## rhombohedral La$_2$ZnCoO$_6$ (R-3, no. 148)
r²SCAN+U results
average volume per atom: 12 Å³ per atom

## Mn8Te3Se5 (Cm), on the lattice of Zn8Te3Se5
SOGGA results
net spin moment: 1.9 μB per atom

## tetragonal La$_2$RuPN (P4/nmm, no. 129)
r2SCAN meta-GGA results
electric field gradient (EFG) V$_{zz}$ at ruthenium nuclei: 3.10 ×10²¹ V/m²
EFG asymmetry parameter η at the Ru site: 0.00
magnitude of e²qQ/h at the Ru site: 34.5 MHz
highest zero-field quadrupole resonance frequency of the Ru nuclei: 10.3 MHz
electric field gradient (EFG) V$_{zz}$ at phosphorus nuclei: -0.74 ×10²¹ V/m²
EFG asymmetry parameter η at the P site: 0.00

## monoclinic Mn$_4$FeC$_2$ (C2, no. 5)
r2SCAN meta-GGA results
electric field gradient (EFG) V$_{zz}$ at iron nuclei: -2.42 ×10²¹ V/m²
EFG asymmetry parameter η at the Fe site: 0.92

## AgPtTe4 (P2/m)
r²SCAN+rVV10 results
nearest-neighbour Pt–Te distance: 2.69 Å
nearest-neighbour Ag–Te distance: 2.81 Å

## monoclinic NaVOCl$_4$ (C2, no. 5)
DD-r²SCANH+SOC results
calculated minimum direct band gap: 3.195 eV

## cubic BaAlBr$_6$ (Fm-3m, no. 225), at 1.5 GPa
PET-OMat-S (machine-learned potential) results
average volume per atom: 44 Å³ per atom

## interface between Pb (001) and HfO$_2$ (101) (tetragonal zirconia structure)
r²SCAN+rVV10 with HSE06 band edges results
n-type Schottky barrier height: 2.16 eV

## monoclinic La$_4$YN$_4$ (C2/m, no. 12)
r2SCAN meta-GGA results
remark: metallic, and in good metals electrons carry most of the heat
bulk modulus divided by modulus of rigidity: 1.43
speed of sound (longitudinal): 4.81 km/s
transverse acoustic velocity: 2.90 km/s
Debye sound velocity v$_D$: 3.20 km/s
Debye temperature: 353 K
glass limit of κ$_{lat}$: 0.81 W/(m·K)

## monoclinic Mn$_3$O$_4$ (C2/m, no. 12)
r²SCAN+U results
conduction-band density-of-states effective mass: 1.3 m₀
CB effective density of states at 300 K: 3.6e+19 per cm³
separation between the lowest conduction band and the next one of the same spin: 0.43 eV
energy separation to the opposite-spin conduction band minimum: 0.05 eV
valence-band hole effective mass: 3.1 m₀
m*$_{DOS}$,h: 2.2 m₀

## Rh3CuGa4 (I4/mmm)
r2SCAN meta-GGA results
shear modulus G: 62.7 GPa
Young's modulus of elasticity: 168 GPa
Poisson's ratio (μ): 0.34
crystal density: 9.94 g/cm^3
bulk modulus: 175 GPa
universal anisotropic index: 0.77

## rhombohedral Rb$_3$Ce$_3$HfS$_8$ (R-3m, no. 166)
r²SCAN+rVV10 results
net spin moment: 0.1 μB per atom

## rhombohedral V$_4$Pt (R-3m, no. 166)
WC results
calculated band gap: 0.0 eV

## Zn5Mn3O8 (Pm)
r²SCAN+U results
largest local moment: 4.01 μ_B
magnetization: 0.00 T
lowest energy among non-FM spin configurations, referenced to FM: -76 meV per magnetic atom

## HfNiPd (Amm2)
r2SCAN meta-GGA results
average Hf Bader charge: 1.65 e
average Ni Bader charge: -0.61 e
average Pd Bader charge: -1.04 e

## monoclinic ScTa(PO$_4$)$_2$(SO$_4$) (Cc, no. 9)
r2SCAN meta-GGA results
enthalpy of formation: -2.6 eV/atom

## IrSi64 (R-3m)
r2SCAN meta-GGA results
occupation n_5d per Ir atom: 8.4
E$_F$-referenced center of mass of the occupied Ir 5d partial DOS: -2.91 eV
occupation n_3p per Si atom: 2.8
E$_F$-referenced center of mass of the occupied Si 3p partial DOS: -3.90 eV

## rhombohedral ordered Sn$_{0.5}$Si$_{0.125}$Ge$_{0.375}$ (R3m, no. 160)
r²SCAN+SOC results
enthalpy of formation: 0.1 eV/atom

## P-3m1 SrMg2Bi2(10-11) on Pmn21 Te2SO7(010)
r²SCAN+rVV10 with HSE06 band edges results
VBO (SrMg$_2$Bi$_2$ relative to Te$_2$SO$_7$): 4.98 eV
CBO (SrMg$_2$Bi$_2$ relative to Te$_2$SO$_7$): 0.718 eV

## trigonal CaSn(PO$_4$)$_2$ (P-3, no. 147)
r2SCAN meta-GGA results
shear modulus G: 28.1 GPa
Young's modulus of elasticity: 72.9 GPa
Poisson's ratio (μ): 0.30
crystal density: 3.96 g/cm^3
bulk modulus: 59.4 GPa
universal anisotropic index: 0.31

## Ba6Sr8Ir (R-3)
r2SCAN meta-GGA results
worst-axis ρ$_{0λ}$: 64.8 ×10⁻¹⁶ Ω m²
transport spin polarization P$_t$: 12 %

## monoclinic BaIrO3 (C2/m)
r2SCAN meta-GGA results
ε$_1$ at 633 nm: 3.5
imaginary permittivity ε″ at 633 nm: 0.95

## ZrTaNb (I4mm)
r2SCAN meta-GGA results
plasma energy: 5.34 eV
Fermi-surface rms average of v$_F$: 4.08 ×10⁵ m/s
resistivity–mean free path product (ρλ): 7.58 ×10⁻¹⁶ Ω m²
lowest plasma frequency ω$_p$: 4.29 eV
maximum Drude plasma frequency: 5.79 eV
ρλ product along the best axis: 6.49 ×10⁻¹⁶ Ω m²

## cubic Y$_6$In$_2$N (Fm-3m, no. 225)
HSE06 hybrid DFT results
remark: doubtful
DOS near E$_F$ (about ±0.2 eV): 0.630 states/eV per atom

## CuBiO2 (P21/m), -2.25% biaxial strain in the (001) plane, other dimensions held
GGA-PBEsol results
frequency of the lowest Γ-point optical mode (negative values denote imaginary frequencies): 71.54 cm⁻¹

## orthorhombic Sc$_6$Zn$_5$Ge (Cmmm, no. 65)
r2SCAN meta-GGA results
lightness in the CIE L*a*b* color space: 77
CIELAB red-green coordinate a*: 1
CIELAB b* (+ yellow, − blue): 4
C*$_{ab}$: 4

## tetragonal ordered Sr$_{0.5}$Ca$_{0.5}$ (P4/mmm, no. 123)
r2SCAN meta-GGA results
shear modulus G: 6.6 GPa
Young's modulus of elasticity: 17.1 GPa
Poisson's ratio (μ): 0.30
crystal density: 2.14 g/cm^3
bulk modulus: 14.4 GPa
universal anisotropic index: 2.8

## tetragonal LiUO$_2$(PO$_4$)·4H$_2$O (P4/n, no. 85)
HSE06 hybrid DFT results
calculated band gap: 4.9 eV

## Cs3KHg2F9 (P-3m1)
r²SCAN+rVV10 results
crystal density: 5.73 g/cm^3
decomposition energy ΔE$_d$ (compound minus competing phases): 7 meV/atom
cohesive energy of the solid: 3.21 eV/atom
density of states at the Fermi level: 0.19 per eV per atom

## tetragonal Ca$_2$MnPd$_7$P$_3$ (I-4m2, no. 119)
r2SCAN meta-GGA results
Ca 3d PDOS at E$_F$ (states/eV/Ca atom): 0.16
Mn 3d PDOS at E$_F$ (states/eV/Mn atom): 0.11
Pd 4d PDOS at E$_F$ (states/eV/Pd atom): 0.28
P 3p PDOS at E$_F$ (states/eV/P atom): 0.44

## V$_2$Ga$_5$ contact on Ga$_2$AsSb (001)
r²SCAN with HSE06 band edges results
remark: this method failed its lab check
n-type Schottky barrier height: 0.19 eV
p-type Schottky barrier height: 0.22 eV

## orthorhombic Pd$_2$B (Pnnm, no. 58), -3.6% biaxial strain in the (100) plane
HSE06 hybrid DFT results
DOS near E$_F$ (about ±0.2 eV): 0.199 states/eV per atom
strain energy per atom: 19.81 meV/atom
⟨σ$_∥$⟩ (tension positive): -7.656 GPa